Calculated properties

NaTaSeS (P3m1) | r²SCAN | ρ: 6.88 g/cm3 | ΔE vs. competing phases: 35 meV/atom | atomisation energy per atom: 4.83 eV atom⁻¹
LiSbS2 (Pmm2) | r²SCAN | ρ: 3.49 g/cm3 | atomisation energy per atom: 3.22 eV atom⁻¹
AgBi2BrS3 (P2_1/m) | r2SCAN+rVV10 | min ω_opt(Γ): 25 cm^-1 | frequency of the highest optical mode at the Γ point (LO–TO splitting included): 280 cm^-1
Li2Se8Zr5 (C2/m) | r²SCAN | intermediate principal plasma energy normalized to the largest: 0.98 | imaginary part of the interband dielectric function averaged over 800–2500 nm: 19.4 | average 700–1350 nm optical absorption per particle volume for a small spherical nanoparticle in water: 15.7 μm² per μm³ | average 400–700 nm optical absorption per particle volume for a small spherical nanoparticle in water: 21.1 μm² per μm³